{"formula": "RbSbF₆", "sg": "R-3", "xc": "GGA-PBEsol", "unit-cell volume (hexagonal axes, 24 atoms) [Å³]": 395.7}
{"formula": "Gd3YV4O16", "sg": "C222", "xc": "r2SCAN meta-GGA", "volume of the unit cell [Å³]": 654.7, "number of formula units Z": 2}
{"formula": "CaZn2O3", "sg": "C2", "xc": "GGA-PBEsol", "unit-cell volume [Å³]": 320.1, "number of atoms in the cell": 24}
{"formula": "Ni₃GeSi₅", "sg": "P4/nmm", "xc": "r2SCAN meta-GGA", "unit cell volume [Å³]": 241.0, "number of atoms in the cell": 18, "volume per atom [Å³]": 13.39}
{"formula": "V₄N₃", "sg": "I4/mmm", "xc": "MS-B86bl", "unit cell volume [Å³]": 132.4, "number of atoms in the cell": 14}
{"formula": "ScY₂AlO₆", "sg": "P-6m2", "xc": "GGA-PBEsol", "conventional cell volume (Z = 1) [Å³]": 125.0}
{"formula": "KPbF₃", "sg": "Pmmn", "xc": "r2SCAN meta-GGA", "cell volume (Z = 2) [Å³]": 204.3}
{"formula": "Cs2Rb2K4PdPt3Te8", "sg": "P1", "xc": "HSE06 hybrid DFT", "cell volume V [Å³]": 707.7, "number of atoms in the cell": 20}
{"formula": "PtGe₃S₄", "sg": "Pmmm", "xc": "GGA-PBEsol", "unit-cell volume [Å³]": 140.9, "number of atoms in the cell": 8}
{"formula": "AlGa", "sg": "P4/mmm", "xc": "PET-OMat-S (machine-learned potential)", "cell volume [Å³]": 35.21, "number of formula units Z": 1}
{"formula": "Eu₂TeF₂", "sg": "I4/mmm", "xc": "BEEF-vdW", "unit cell volume (Z = 2) [Å³]": 235.1}
{"formula": "TiNb₂RuN₄", "sg": "P-3m1", "xc": "HSE06 hybrid DFT", "conventional cell volume (Z = 1) [Å³]": 81.37}